Simulation summary

We ran r2SCAN on Ta2Ni3Pt2 (space group C2/m) and found that its R at λ = 450 nm is 54 %, its R at λ = 550 nm is 52 %, its R at λ = 633 nm is 51 % and its R at λ = 650 nm is 51 %.
When TmB2C2 (space group P4/mbm) is calculated with r2SCAN, the interband part of Im ε(ω) at a photon energy of 3 eV is 4.3 and the interband part of Im ε(ω) at a photon energy of 5 eV is 4.7.
When ZnMg2Sr (space group Cmcm) is calculated with r2SCAN, the 3d-projected electron count per Zn site in the occupied bands is 10 and the Zn 3d-band center vs. EF (occupied states) is -7.38 eV.
When the oxygen self-interstitial in Bi14O36Se5 (space group C2) (in equilibrium with the phases into which the crystal would decompose) is calculated with r²SCAN with HSE06 band edges (remark: further charges may be stable), the formation energy with the Fermi level at midgap is 0.31 eV.
We ran HISS on an ultrathin sheet of TlCaTeI (space group R3m) (3 layers) and found that its computed energy band gap is 0.00 eV.
When ZnSc2Zr3 (space group P4/mmm) is calculated with PET-OMAD-S (machine-learned potential), the Hill shear modulus is 32.13 GPa, the E_VRH is 84.06 GPa, the stiffness matrix element C11 is 113.6 GPa, the stiffness matrix element C12 is 41.77 GPa, the stiffness matrix element C13 is 62.06 GPa and the stiffness matrix element C33 is 98.97 GPa.
When HgCu2O4 (space group I41/a) is calculated with r²SCAN+U, the lattice thermal conductivity along the a axis at 300 K from the Boltzmann transport equation with r2SCAN+U is 4.79 W/(m K), the lattice thermal conductivity along the b axis at 300 K (BTE, r2SCAN+U) is 4.79 W/(m K), the c-axis lattice thermal conductivity at 300 K from the Boltzmann transport equation with r2SCAN+U is 6.62 W/(m K), the lattice thermal conductivity along the most conductive direction at 300 K (BTE, r2SCAN+U) is 6.62 W/(m K), the phonon mean free path at 50% cumulative lattice thermal conductivity at 300 K (BTE, r2SCAN+U) is 41.2 nm and the average lattice thermal conductivity of the isotopically pure crystal at 300 K (BTE, r2SCAN+U) is 5.43 W/(m K).
We ran GW (G0W0@r²SCAN) on chalcopyrite Ga2AsP and found that its computed energy band gap is 2.13 eV. Measurements on GaP0.5As0.5 (alloy, F-43m) find a band gap of 2.05 eV.
When the (110) surface of Y5Ru4Ni (space group P4/mmm) (7.1 Å film) is calculated with r2SCAN, the E_surf is 1.71 J/m².
We ran r²SCAN with HSE06 band edges on a vacancy on the magnesium sublattice in olivine-type Mg2GeSe4 (site 4c at 0.23 0.25 0.5) (remark: further charges may be stable) and found that its number of unpaired electrons in the +2 charge state is 0.00, its number of unpaired electrons in the +1 charge state is 1, its number of unpaired electrons in the 0 charge state is 0.00, its number of unpaired electrons in the -1 charge state is 1 and its number of unpaired electrons in the -2 charge state is 0.00.
When Zn2CdTeSe2 (space group Cc) is calculated with r²SCAN+rVV10, the E_f is -0.67 eV atom⁻¹.
When Al4Au3MgY2 (space group P-4m2) is calculated with r2SCAN, the G is 38.4 GPa, the Young's modulus E is 102 GPa, the Poisson coefficient is 0.33, the theoretical density is 7.56 g/cm^3, the bulk modulus of elasticity is 98.2 GPa and the universal anisotropy index A^U is 0.43.